Computed values

Q: What does r2SCAN give for MnPuO4(OH)2 (Cm)?
A: The magnetic moment is 0.5 μB/atom.

Task: estimate the GW (G0W0 from r²SCAN) result for Ca3AsN (Pm-3m).
Answer: computed least direct gap 1.97 eV, quasiparticle weight at valence top 0.75, quasiparticle weight at conduction bottom 0.78, computed band gap with spin-orbit coupling 1.93 eV and computed least direct gap with spin-orbit coupling 1.93 eV

Task: estimate the r²SCAN+U result for cubic Mg$_3$MnO$_4$ (#221).
Answer: computed band gap 2.8 eV

Q: What does r2SCAN give for orthorhombic Y$_3$ScSn$_2$C (#71)?
A: The computed band gap is 0.0 eV.